crystal & space group & method & result \\
\hline
In2AlAsSb2 & Imm2, No. 44 & SevenNet-0+D3(BJ) (machine-learned potential) & unit cell volume 366.3 Å³; number of formula units Z 2 \\
Ca3GeTe4 & R3m, No. 160 & r²SCAN+rVV10 & volume of the conventional unit cell (hexagonal axes, 24 atoms) 755.8 Å³ \\